monoclinic ordered CuGaSe₁.₅S₀.₅ (space group C2, #5) / r²SCAN+SOC (remark: The undoped crystal's own electrons and holes change the coefficient by 10 μV/K or more up to 10¹⁸ per cm³ at 900 K, and the second set's often at heavier doping and lower temperature too. Those values hang on the gap, and on giving electrons and holes the same relaxation time. r2SCAN usually makes a gap too narrow. HSE06 gives these bands a gap of 1.51 eV) / Seebeck coefficient along the most conductive principal axis at 600 K without doping: -372 μV K⁻¹ / Seebeck coefficient along the most conductive principal axis at 900 K without doping: -269 μV K⁻¹ / undoped Seebeck coefficient along the second-best conducting direction at 600 K: -510 μV K⁻¹ / undoped Seebeck coefficient along the second-best conducting direction at 900 K: -319 μV K⁻¹ / Seebeck coefficient S of the undoped material at 600 K along the principal axis of lowest conductivity: -456 μV K⁻¹ / Seebeck coefficient S of the undoped material at 900 K along the principal axis of lowest conductivity: -298 μV K⁻¹